Simulation summary

rhombohedral BiCrO3 (R-3c) / r2SCAN+U / me* (DOS): 0.49 m₀ / effective density of states at the conduction band edge at room temperature: 8.6e+18 cm^-3 / spacing of the two lowest conduction bands in the spin channel of the CBM: 0.63 eV / hole effective mass: 1.5 m₀ / density of states effective mass of holes: 2.1 m₀ / effective density of states in the valence band at room temperature: 7.8e+19 cm^-3
monoclinic Cs2PuO2Br4 (P21/c) / r2SCAN+rVV10 / me* (DOS): 16 m₀ / effective density of states at the conduction band edge at room temperature: 1.5e+21 cm^-3 / spacing of the two lowest conduction bands in the spin channel of the CBM: 0.00 eV / exchange splitting between the conduction band minima of the two spin channels: 0.35 eV / hole effective mass: 9.2 m₀ / density of states effective mass of holes: 5.6 m₀
rhombohedral Ti2Ru3Sb2 (R3m) / r²SCAN / me* (DOS): 1.6 m₀ / effective density of states at the conduction band edge at room temperature: 5.1e+19 cm^-3 / energy distance from the lowest conduction band to the next: 0.36 eV / hole effective mass: 0.59 m₀ / density of states effective mass of holes: 0.88 m₀ / effective density of states in the valence band at room temperature: 2.1e+19 cm^-3
triclinic C10H8Cl2N2OSV (P-1) / r2SCAN+rVV10 / me* (DOS): 7.8 m₀ / effective density of states at the conduction band edge at room temperature: 5.5e+20 cm^-3 / spacing of the two lowest conduction bands in the spin channel of the CBM: 0.21 eV / density of states effective mass of holes: 20 m₀ / effective density of states in the valence band at room temperature: 2.3e+21 cm^-3 / VB1–VB2 splitting in the spin channel of the VBM: 1.18 eV
KNaPu2Br8 (P2/m) / r2SCAN+rVV10 / me* (DOS): 21 m₀ / effective density of states at the conduction band edge at room temperature: 2.4e+21 cm^-3 / spacing of the two lowest conduction bands in the spin channel of the CBM: 0.00 eV / density of states effective mass of holes: 30 m₀ / effective density of states in the valence band at room temperature: 4.2e+21 cm^-3 / VB1–VB2 splitting in the spin channel of the VBM: 0.00 eV
monoclinic CsBaFe3F12 (C2/c) / r2SCAN+U / me* (DOS): 25 m₀ / effective density of states at the conduction band edge at room temperature: 3.1e+21 cm^-3 / spacing of the two lowest conduction bands in the spin channel of the CBM: 0.00 eV / hole effective mass: 28 m₀ / density of states effective mass of holes: 13 m₀ / effective density of states in the valence band at room temperature: 1.2e+21 cm^-3
tetragonal Cs2MgI2Br2 (I4/mmm) / r2SCAN+rVV10 / me* (DOS): 0.70 m₀ / effective density of states at the conduction band edge at room temperature: 1.5e+19 cm^-3 / energy distance from the lowest conduction band to the next: 0.61 eV / hole effective mass: 0.97 m₀ / density of states effective mass of holes: 2.1 m₀ / effective density of states in the valence band at room temperature: 7.6e+19 cm^-3
tetragonal ScSeCl (P42/mmc) / r2SCAN+rVV10 / me* (DOS): 0.71 m₀ / effective density of states at the conduction band edge at room temperature: 1.5e+19 cm^-3 / energy distance from the lowest conduction band to the next: 0.39 eV / hole effective mass: 0.93 m₀ / density of states effective mass of holes: 2.8 m₀ / effective density of states in the valence band at room temperature: 1.1e+20 cm^-3
Na2NiCoF6 (P21/c) / r2SCAN+U / me* (DOS): 35 m₀ / effective density of states at the conduction band edge at room temperature: 5.2e+21 cm^-3 / spacing of the two lowest conduction bands in the spin channel of the CBM: 0.00 eV / exchange splitting between the conduction band minima of the two spin channels: 0.27 eV / hole effective mass: 12 m₀ / density of states effective mass of holes: 9.7 m₀
Fr2RbTlCl6 (Fm-3m) / r2SCAN+rVV10 / me* (DOS): 0.60 m₀ / effective density of states at the conduction band edge at room temperature: 1.2e+19 cm^-3 / energy distance from the lowest conduction band to the next: 2.78 eV / hole effective mass: 2.9 m₀ / density of states effective mass of holes: 17 m₀ / effective density of states in the valence band at room temperature: 1.7e+21 cm^-3
orthorhombic SbPO4 (Cmcm) / r²SCAN / me* (DOS): 2.9 m₀ / effective density of states at the conduction band edge at room temperature: 1.2e+20 cm^-3 / energy distance from the lowest conduction band to the next: 0.00 eV / hole effective mass: 0.73 m₀ / density of states effective mass of holes: 4.5 m₀ / effective density of states in the valence band at room temperature: 2.4e+20 cm^-3
trigonal Rb3SrCd2Br9 (P-3m1) / r2SCAN+rVV10 / me* (DOS): 0.30 m₀ / effective density of states at the conduction band edge at room temperature: 4.2e+18 cm^-3 / energy distance from the lowest conduction band to the next: 2.08 eV / hole effective mass: 2.0 m₀ / density of states effective mass of holes: 7.9 m₀ / effective density of states in the valence band at room temperature: 5.6e+20 cm^-3
Ca4TbO(BO3)3 (Cm) / r²SCAN / me* (DOS): 0.68 m₀ / effective density of states at the conduction band edge at room temperature: 1.4e+19 cm^-3 / energy distance from the lowest conduction band to the next: 0.69 eV / hole effective mass: 3.7 m₀ / density of states effective mass of holes: 4.2 m₀ / effective density of states in the valence band at room temperature: 2.2e+20 cm^-3
monoclinic Lu5Re2O12 (C2/m) / r²SCAN / me* (DOS): 1.6 m₀ / effective density of states at the conduction band edge at room temperature: 4.8e+19 cm^-3 / spacing of the two lowest conduction bands in the spin channel of the CBM: 0.60 eV / hole effective mass: 2.0 m₀ / density of states effective mass of holes: 3.9 m₀ / effective density of states in the valence band at room temperature: 1.9e+20 cm^-3
monoclinic Rb6HBr3Cl2 (C2/m) / r2SCAN+rVV10 / me* (DOS): 0.89 m₀ / effective density of states at the conduction band edge at room temperature: 2.1e+19 cm^-3 / energy distance from the lowest conduction band to the next: 0.93 eV / hole effective mass: 28 m₀ / density of states effective mass of holes: 17 m₀ / effective density of states in the valence band at room temperature: 1.8e+21 cm^-3
cubic La3Sb5O12 (I-43m) / r²SCAN / me* (DOS): 11 m₀ / effective density of states at the conduction band edge at room temperature: 9.4e+20 cm^-3 / energy distance from the lowest conduction band to the next: 0.00 eV / hole effective mass: 5.5 m₀ / density of states effective mass of holes: 10 m₀ / effective density of states in the valence band at room temperature: 8.5e+20 cm^-3
Na2SbF5 (P212121) / r²SCAN / me* (DOS): 3.7 m₀ / effective density of states at the conduction band edge at room temperature: 1.8e+20 cm^-3 / energy distance from the lowest conduction band to the next: 0.00 eV / hole effective mass: 8.9 m₀ / density of states effective mass of holes: 11 m₀ / effective density of states in the valence band at room temperature: 8.7e+20 cm^-3
tetragonal Cu3VO4 (I-42m) / r²SCAN / me* (DOS): 0.60 m₀ / effective density of states at the conduction band edge at room temperature: 1.2e+19 cm^-3 / energy distance from the lowest conduction band to the next: 0.39 eV / hole effective mass: 2.4 m₀ / density of states effective mass of holes: 5.7 m₀ / effective density of states in the valence band at room temperature: 3.4e+20 cm^-3
orthorhombic KLiCe2Se4 (Cmcm) / r2SCAN+rVV10 / me* (DOS): 1.2 m₀ / effective density of states at the conduction band edge at room temperature: 3.2e+19 cm^-3 / spacing of the two lowest conduction bands in the spin channel of the CBM: 0.00 eV / density of states effective mass of holes: 29 m₀ / effective density of states in the valence band at room temperature: 3.9e+21 cm^-3 / VB1–VB2 splitting in the spin channel of the VBM: 0.00 eV
TiRhAs (F-43m) / r²SCAN / me* (DOS): 1.4 m₀ / effective density of states at the conduction band edge at room temperature: 4.2e+19 cm^-3 / energy distance from the lowest conduction band to the next: 0.27 eV / hole effective mass: 0.79 m₀ / density of states effective mass of holes: 2.6 m₀ / effective density of states in the valence band at room temperature: 1e+20 cm^-3
orthorhombic Rb4Ta2S11 (Pca21) / r2SCAN+rVV10 / me* (DOS): 2.9 m₀ / effective density of states at the conduction band edge at room temperature: 1.3e+20 cm^-3 / energy distance from the lowest conduction band to the next: 0.00 eV / hole effective mass: 9.5 m₀ / density of states effective mass of holes: 8.2 m₀ / effective density of states in the valence band at room temperature: 5.9e+20 cm^-3
monoclinic VOF (P21/c) / r2SCAN+U / me* (DOS): 11 m₀ / effective density of states at the conduction band edge at room temperature: 9.1e+20 cm^-3 / spacing of the two lowest conduction bands in the spin channel of the CBM: 0.00 eV / exchange splitting between the conduction band minima of the two spin channels: 1.41 eV / hole effective mass: 7.6 m₀ / density of states effective mass of holes: 9.8 m₀
cubic Er3Au3Sb4 (I-43d) / r²SCAN / me* (DOS): 0.47 m₀ / effective density of states at the conduction band edge at room temperature: 8.2e+18 cm^-3 / energy distance from the lowest conduction band to the next: 0.00 eV / hole effective mass: 0.93 m₀ / density of states effective mass of holes: 4.4 m₀ / effective density of states in the valence band at room temperature: 2.3e+20 cm^-3
rhombohedral Rb2CaP2O6 (R-3m) / r²SCAN / me* (DOS): 0.56 m₀ / effective density of states at the conduction band edge at room temperature: 1e+19 cm^-3 / energy distance from the lowest conduction band to the next: 0.70 eV / hole effective mass: 1.4 m₀ / density of states effective mass of holes: 1.6 m₀ / effective density of states in the valence band at room temperature: 5.1e+19 cm^-3
triclinic C12H14N2O3S (P-1) / r2SCAN+rVV10 / me* (DOS): 6.4 m₀ / effective density of states at the conduction band edge at room temperature: 4.1e+20 cm^-3 / energy distance from the lowest conduction band to the next: 0.12 eV / hole effective mass: 33 m₀ / density of states effective mass of holes: 14 m₀ / effective density of states in the valence band at room temperature: 1.3e+21 cm^-3
monoclinic HfVF6 (C2/m) / r2SCAN+U / me* (DOS): 1.5 m₀ / effective density of states at the conduction band edge at room temperature: 4.8e+19 cm^-3 / spacing of the two lowest conduction bands in the spin channel of the CBM: 0.01 eV / hole effective mass: 19 m₀ / density of states effective mass of holes: 25 m₀ / effective density of states in the valence band at room temperature: 3.1e+21 cm^-3
SrBe2As2 (P-3m1) / r²SCAN / me* (DOS): 2.1 m₀ / effective density of states at the conduction band edge at room temperature: 7.7e+19 cm^-3 / energy distance from the lowest conduction band to the next: 0.98 eV / hole effective mass: 0.33 m₀ / density of states effective mass of holes: 0.65 m₀ / effective density of states in the valence band at room temperature: 1.3e+19 cm^-3
rhombohedral FrTl(SeO4)2 (R-3) / r²SCAN / me* (DOS): 0.70 m₀ / effective density of states at the conduction band edge at room temperature: 1.5e+19 cm^-3 / energy distance from the lowest conduction band to the next: 2.38 eV / hole effective mass: 5.7 m₀ / density of states effective mass of holes: 9.7 m₀ / effective density of states in the valence band at room temperature: 7.6e+20 cm^-3
orthorhombic K2CrOF5 (Cmcm) / r2SCAN+U / me* (DOS): 26 m₀ / effective density of states at the conduction band edge at room temperature: 3.4e+21 cm^-3 / spacing of the two lowest conduction bands in the spin channel of the CBM: 0.00 eV / density of states effective mass of holes: 25 m₀ / effective density of states in the valence band at room temperature: 3.1e+21 cm^-3 / VB1–VB2 splitting in the spin channel of the VBM: 0.88 eV
C5H6N6 (P2/c) / r2SCAN+rVV10 / me* (DOS): 4.8 m₀ / effective density of states at the conduction band edge at room temperature: 2.7e+20 cm^-3 / energy distance from the lowest conduction band to the next: 0.00 eV / hole effective mass: 10 m₀ / density of states effective mass of holes: 8.4 m₀ / effective density of states in the valence band at room temperature: 6.1e+20 cm^-3
tetragonal CsPdPS4 (I4/mcm) / r2SCAN+rVV10 / me* (DOS): 1.5 m₀ / effective density of states at the conduction band edge at room temperature: 4.8e+19 cm^-3 / energy distance from the lowest conduction band to the next: 0.43 eV / hole effective mass: 3.0 m₀ / density of states effective mass of holes: 6.0 m₀ / effective density of states in the valence band at room temperature: 3.7e+20 cm^-3
rhombohedral Ba2MgTe3O12 (R-3m) / r²SCAN / me* (DOS): 0.40 m₀ / effective density of states at the conduction band edge at room temperature: 6.4e+18 cm^-3 / energy distance from the lowest conduction band to the next: 2.73 eV / hole effective mass: 2.9 m₀ / density of states effective mass of holes: 8.5 m₀ / effective density of states in the valence band at room temperature: 6.2e+20 cm^-3